Computed values

Cs3Tm(PO4)2 (P-3m1) by r2SCAN meta-GGA -> cell volume per atom 17.4 Å^3/atom
Pd2ThO4 (I41/a) by r2SCAN meta-GGA -> net spin moment 0.00 μ_B/atom
2H-copper aluminum oxide, (10-10) in-plane biaxial strain of +0.8% by MACE-MPA-0 (machine-learned potential) -> lowest zone-center optical phonon frequency (negative if imaginary) 76.57 cm^-1
C$_6$H$_4$BrNO$_3$ (P2$_1$/c), at 1 gigapascals by PBE0 -> theoretical direct gap E$_g$,dir 3.012 eV
chrome carbide (001) [Pnma]/SrIn$_2$P$_2$(0001) [P6$_3$/mmc] contact by r2SCAN+rVV10 with HSE06 band edges (remark: this method failed a lab check: a barrier's change between two metals on one substrate) -> Schottky barrier to the conduction band 1.03 eV, Schottky barrier to the valence band -0.03 eV
Zr3ZnN (Cmcm), (001) surface by DFT (PBEsol) -> γ$_{surf}$ 2.02 J/m2
Bi$_7$O$_5$F$_{11}$ (C2) by r2SCAN meta-GGA -> elastic constant C$_{46}$ 0.4 GPa
AlCr$_4$V$_5$ (P4/mmm) by r2SCAN meta-GGA -> 3d orbital population per V atom (occupied states) 3.9, occupied V 3d band center relative to the Fermi level -1.66 eV, 3d orbital population per Cr atom (occupied states) 5.2, occupied Cr 3d band center relative to the Fermi level -1.67 eV, 3p orbital population per Al atom (occupied states) 2.5, occupied Al 3p band center relative to the Fermi level -3.16 eV
orthorhombic In2AlGaNSb3 (Pmm2, #25) by HSE06 hybrid DFT -> theoretical E$_{gap}$ 0.00 eV
MnMgSiO$_5$ (P-1), absolute temperature 300 K by r2SCAN+U -> cutoff frequency for 50% of the phonon heat transport 215 cm^-1, cutoff frequency for 90% of the phonon heat transport 551 cm^-1
Nb$_2$AgSe$_4$ (P3m1) by r2SCAN+rVV10 -> ρ × λ (worst axis) 65.9 ×10⁻¹⁶ Ω m²
Ti$_3$Ac$_2$K$_2$O$_{10}$ (I4/mmm) by r2SCAN with spin–orbit coupling -> valence-band spin splitting 0.00 meV, linear spin-splitting coefficient for holes 0.00 eV Å, spin splitting Δ$_{CB}$ 0.00 meV, linear spin-splitting coefficient of the conduction band 0.00 eV Å
Sr4SnSi3 (Pmm2) by r2SCAN meta-GGA -> reflectance at a wavelength of 450 nm 40 %, reflectance at a wavelength of 550 nm 43 %, reflectance at a wavelength of 633 nm 36 %, reflectance at a wavelength of 650 nm 35 %
GaInPSb (I212121) by HSE06 hybrid DFT -> lowest zone-center optical phonon frequency (negative if imaginary) 62.63 cm^-1
Ba3LaInS6 (R-3c) by r2SCAN+rVV10 -> root mean square atomic displacement (S, ∥ c, 298 K) 0.093 angstrom, square root of the mean-square displacement (MSD) of S along an axis normal to c at 298 K 0.102 angstrom
AmKS$_2$ (R-3m) by r2SCAN+rVV10 -> ω$_p$ 1.43 eV, root mean square (RMS) electron velocity on the Fermi surface 1.86 ×10⁵ m/s, interconnect figure of merit ρλ 51.3 ×10⁻¹⁶ Ω m², lowest plasma frequency ω$_p$ 0.39 eV, largest principal plasma frequency 1.73 eV, resistivity scaling figure of merit ρλ for the best axis 36.0 ×10⁻¹⁶ Ω m²